[r2SCAN] intermetallic YCu (Pm-3m, no. 221), (110) facet: r²SCAN adsorption energy of H2O = -0.99 eV, r²SCAN adsorption energy of NH3 = -0.95 eV, ΔEad(H2O) − ΔEad(NH3) from DFT with r²SCAN = -0.044 eV
[r2SCAN] Fe2Co3Si (iron cobalt silicide) (P-3m1, no. 164), (01-12) facet, slab: large: r²SCAN adsorption energy of H2O = -0.56 eV, r²SCAN adsorption energy of NH3 = -0.91 eV, ΔEad(H2O) − ΔEad(NH3) from DFT with r²SCAN = 0.353 eV